First-principles data

At the r²SCAN+U level, LiWMoO3(PO4)2 (Cm) shows an electron band mass of 6.30 m_e. According to r2SCAN, CuMnGaSe3 (Cm) has a vibrational free energy at 50 K of 27 meV/atom, a vibrational free energy at 100 K of 22 meV/atom, a vibrational free energy at 200 K of 0.0 meV/atom, a vibrational free energy at 298 K of -33 meV/atom, a vibrational free energy at 600 K of -179 meV/atom and a vibrational free energy at 1000 K of -431 meV/atom. At the HSE06 level, Ba6CoSc2Ta3O18 (P-6m2) shows a calculated band gap Eg of 3.4 eV. At the r²SCAN+rVV10 shifted to the HSE06 gap level, Rb3AgTe2 (R-3c) shows a direct absorption onset at α = 1 μm⁻¹ of 3.22 eV, a calculated excess of the optical onset over the energy gap of 0.44 eV, a direct absorption onset at α = 10 μm⁻¹ of 3.71 eV, a direct contribution to the absorption coefficient at 589 nm of 0.00 per μm and a maximum theoretical PV efficiency for a 0.5-micrometer-thick absorber (direct absorption only) of 2.5 %. According to r²SCAN+U, Co2O3 (R-3c) has a modulus of rigidity of 172 GPa and a Young's modulus (Y) of 428 GPa. According to PBEsol+DMFT at 600 K with a fixed double counting, TaMn (Pm-3m) has a magnetic-ion contribution to the states at the poorer edge of the DMFT gap (0 if there is no gap or a wide band sets it) of 0.00 %. At the r2SCAN level, K3ReO2(CN)4 (P-1) shows a ratio of bulk to shear moduli (K/G) of 2.59, a longitudinal sound velocity of 3.45 km/s, a transverse acoustic velocity of 1.74 km/s, an average elastic wave velocity vm of 1.95 km/s, a θD of 217 K and a theoretical minimum κL of 0.54 W/m·K. According to r²SCAN+rVV10, the (001) surface of Zr2NbCN2 (I4/mmm) (13.7 Å film) has a N(E) within ~0.2 eV of EF of 0.301 states/eV per atom. At the r2SCAN level, MgZrP (P4/nmm) shows an imaginary part of the dielectric constant due to interband transitions at 0.5 eV of 1.7, an imaginary part of the dielectric constant due to interband transitions at 0.75 eV of 1.9, an imaginary part of the dielectric constant due to interband transitions at 1 eV of 2.7, an imaginary part of the dielectric constant due to interband transitions at 1.25 eV of 3.4, an imaginary part of the dielectric constant due to interband transitions at 1.5 eV of 6.6 and an imaginary part of the dielectric constant due to interband transitions at 2 eV of 7.6. According to r²SCAN with spin–orbit coupling, Fe2VAl (Fm-3m) has an energy separation between the VBM and the split-off band of 0.054 eV, a spin splitting of the valence band of 0.00 meV, an α (VB spin splitting) of 0.00 eV Å, a spin-orbit-induced spin splitting in the conduction band of 0.00 meV and a spin-splitting coefficient αCB of 0.00 eV Å. According to r2SCAN, Mn5Rh (Cmmm) has a density of states at the Fermi level of 0.52 per eV per atom. According to r²SCAN+rVV10, a-Zn–Mg–Al–Ga–O (23.1 at.% Zn, 12.2 at.% Mg, 8.5 at.% Al, 3.3 at.% Ga and 52.9 at.% O) (remark: a learned potential made the glass; this method failed its lab check; its conductivities tend to be low) has a kAF (T = 300 K) of 0.906 W/m·K and a thermal diffusivity at 300 K of 0.340 mm²/s. At the r²SCAN with HSE06 band edges level, V_{Se} in Mg2ZnSe2S (Cmc2_1) (at the chemical potential limit most favorable to the defect) shows a formation energy in the +2 charge state with the Fermi level at the valence band maximum of -1.32 eV, a formation energy in the +1 charge state with the Fermi level at the valence band maximum of 0.86 eV, a formation energy in the 0 charge state with the Fermi level at the valence band maximum of 2.66 eV, a formation energy in the -1 charge state with the Fermi level at the valence band maximum of 6.12 eV and a formation energy in the -2 charge state with the Fermi level at the valence band maximum of 9.96 eV. According to r2SCAN, Sc3YAlN5 (I4mm) has an average volume per atom of 12 Å³/atom. At the r²SCAN+rVV10 level, a-Si–Ca–P–B–O (19.1 at.% Si, 10.6 at.% Ca, 4 at.% P, 2.9 at.% B and 63.3 at.% O) (remark: a learned potential made the glass) shows a Cahill–Pohl κ_min at 300 K of 0.96 W/m·K, a high-temperature k_min from the Cahill model of 1.1 W/m·K, a longitudinal elastic wave speed of 5.17 km/s and a transverse sound velocity of 2.99 km/s. At the r²SCAN with HSE06 band edges level, Al_{Zn} in BeZnGe2As4 (I-42m) (at the chemical potential limit most favorable to the defect) shows a ΔHf (EF = E_VBM + Eg/2) of 0.02 eV. According to r²SCAN+rVV10, Ga(CO3)F (C222_1) has a volumetric mass density of 4.34 g/cm^3, an E_hull (compound itself excluded from the hull) of 56 meV/atom and a cohesive energy of 5.25 eV atom⁻¹. According to r²SCAN+U, Zn2GaV3O8 (R-3) (600 K) has a frequency at which the normalised accumulated lattice thermal conductivity for 100 nm crystallites reaches 50% of 91 cm^-1 and a frequency at which the normalised accumulated lattice thermal conductivity for 100 nm crystallites reaches 90% of 234 cm^-1. At the r²SCAN+rVV10 and r²SCAN level, BaAg2TiSe3S (P1) shows a maximum longitudinal piezoelectric stress coefficient of 0.29 C m⁻², a largest longitudinal piezoelectric charge coefficient of 10.4 pC/N, a largest shear component of the piezoelectric strain tensor of 28.8 pC/N, a hydrostatic charge coefficient dh (absolute value) of 3.4 pC/N, a largest longitudinal open-circuit electric field per unit uniaxial stress of 70.6 mV m/N and a largest squared thickness coupling factor of 0.9 %. At the r2SCAN level, RaCa2MgSi2O8 (P-3) shows an EFG tensor eigenvalue Vzz for Mg of 0.34 ×10²¹ V/m², an EFG asymmetry (Mg) of 0.00, a Mg NQCC (absolute value) of 1.63 MHz, a highest pure quadrupole resonance frequency of magnesium of 0.490 MHz, an EFG tensor eigenvalue Vzz for Si of -2.58 ×10²¹ V/m² and an EFG asymmetry (Si) of 0.00. According to r²SCAN+rVV10 with HSE06 band edges, Pm-3n Mo3Ga(100) on R-3c Al2O3(01-12) (remark: this method failed a lab check: a barrier's change between two metals on one substrate) has a Schottky barrier to the conduction band of 3.47 eV and a Schottky barrier to the valence band of 4.72 eV. At the r²SCAN+U level, ScTiOsO6 (P312) shows a modulus of rigidity of 89 GPa and a Young's modulus (Y) of 231 GPa. According to r²SCAN+rVV10, Sr2As (I4/mmm) has an EFG asymmetry (As) of 0.00. At the r²SCAN+rVV10 level, SnH6C2OSF2 (P-1) shows a calculated Eg (direct) of 4.55 eV and a calculated band gap including spin-orbit coupling of 4.31 eV. At the r²SCAN+rVV10 level, the (311) surface of Cu3TaTe2Se2 (F-43m) (remark: may be polar) shows a surface energy γ of 0.8 J/m². According to r2SCAN, SmCuPb (P6_3/mmc) has an unscreened free-electron (Drude) plasma energy of 2.85 eV, a minimum principal-axis bare plasma energy ħω_p,min of 2.01 eV, a lowest volume plasmon energy Ep of 13.33 eV, a plasmonic figure of merit −ε′/ε″ at 633 nm of 0.15, a percentage of solar radiation absorbed by an opaque slab of 47 % and a visible transmittance T_vis at a film thickness of 10 nm of 34 %. At the r2SCAN level, CaCr4C4 (I4/m) shows a site magnetic moment (max.) of 0.73 μB, a μ_0M_s of 0.36 T, a modulus of the electron spin polarization P(EF) of 13 % and an energy of the lowest non-ferromagnetic order relative to the ferromagnetic state of 8 meV per magnetic atom. According to HSE06, TlAgI2 (I4/mcm) has a calculated band gap Eg of 2.0 eV. According to HSE06, CoCu (P-3m1) has a calculated band gap Eg of 0.0 eV. At the r2SCAN level, zinc-blende AlAs (F-43m) (+4.5% shear strain between [001] and [110]) shows a frequency of the lowest Γ-point optical mode (negative values denote imaginary frequencies) of 350.8 cm^-1, an average κL at 300 K of 95.57 W/m·K and a mean κ_lat of the monoisotopic crystal at T = 300 K of 95.57 W/m·K. In experiments on unstrained AlAs (F-43m), the thermal conductivity is 0.8 W/(cm K) (300 K). According to r2SCAN, Au5Ga4 (I4/m) has a spectral extent of optical hyperbolicity of 0.00 eV and a ⟨ε2^inter⟩ (800–2500 nm) of 55. According to r2SCAN, SiO2 (I4_1/amd) has a volumetric mass density of 3.89 g/cm^3, an E_hull (compound itself excluded from the hull) of 219 meV/atom and a cohesive energy of 6.22 eV atom⁻¹. When SiO2 (amorphous) is measured, the cohesive energy is 1851.5 kJ/mol (298 K, enthalpy of atomisation from thermochemical data). When SiO2 (phase not stated) is measured, the density is 2.65 g/cm³ (crystalline).